DFT results

## B1 MgO
DFT (LDA) results
cell volume: 72.09 Å³
number of formula units Z: 4

## Li3NbSe4 (space group Pmn21)
r2SCAN+rVV10 results
cell volume V (16 atoms): 396.8 Å³

## La2PtGa10 (space group I4/mmm)
SOGGA results
conventional cell volume (Z = 2): 491.1 Å³

## V3PtN (space group Pm-3m)
PET-OMAD-S (machine-learned potential) results
unit-cell volume: 58.67 Å³
number of formula units Z: 1

## Ge4SSe2Te (space group Pm)
rev-vdW-DF2 results
cell volume V (8 atoms): 193.1 Å³

## CaAs (space group P-62m)
DFT-PBEsol results
unit cell volume (12 atoms): 307.0 Å³

## Zr6CON2 (space group R3)
DFT-r2SCAN results
volume of the unit cell (hexagonal axes): 440.1 Å³
number of atoms in the cell: 30

## Au3N (space group Pm-3m)
DFT-HSE06 results
conventional cell volume: 78.40 Å³
number of atoms in the cell: 4

## Na2LiInBr2Cl4 (space group P1)
PET-MAD-S 1.6 (machine-learned potential) results
cell volume: 264.0 Å³
number of atoms in the cell: 10

## In2Se (space group P63/mmc)
r2SCAN+SOC results
volume of the conventional unit cell (Z = 2): 167.6 Å³

## Hf2PdAl3 (space group R-3m)
DFT-r2SCAN results
cell volume (hexagonal axes): 304.2 Å³
number of formula units Z: 3
volume per atom: 16.90 Å³

## orthorhombic LiO2
DFT-r2SCAN results
conventional cell volume (Z = 2): 53.70 Å³

## HfTiN2H2 (space group P4mm)
DFT-PBEsol results
cell volume: 61.23 Å³
number of formula units Z: 1
volume per atom: 10.21 Å³

## InGa3As2Bi2 (space group Amm2)
DFT-PBEsol results
cell volume V: 454.7 Å³
number of formula units Z: 2

## Li4Ti9O20 (space group I41/a)
r2SCAN+U results
volume of the unit cell: 1465 Å³
number of atoms in the cell: 132

## MnCrAl2 (space group Fm-3m)
DFT (LDA) results
conventional cell volume (Z = 4): 199.7 Å³

## BeZn3S4 (space group P-43m)
DFT-PBEsol results
cell volume: 142.8 Å³
number of formula units Z: 1

## HfZrTi2S4Se4 (space group C2/m)
r2SCAN+D3(BJ) results
unit cell volume: 529.3 Å³
number of formula units Z: 2

## MgCdZn2Te4 (space group P3m1)
MACE-MPA-0 (machine-learned potential) results
unit cell volume: 262.0 Å³
number of formula units Z: 1

## Fe2Pt2Cu3Ni3 (space group Pm)
EAM (force field) results
unit cell volume (Z = 1): 119.6 Å³

## CsMgBiBr6 (space group P-31c)
DFT-PBEsol results
volume of the conventional unit cell (Z = 2): 709.7 Å³

## Pa2OsAs (space group R-3m)
DFT-r2SCAN results
unit cell volume (hexagonal axes, Z = 3): 283.4 Å³
volume per atom: 23.62 Å³

## CdSiN2 (space group R3m)
DFT-r2SCAN results
unit cell volume (hexagonal axes): 146.5 Å³
number of atoms in the cell: 12

## LiMn2F5 (space group I41/amd)
r2SCAN+U results
unit-cell volume (32 atoms): 457.0 Å³
volume per atom: 14.28 Å³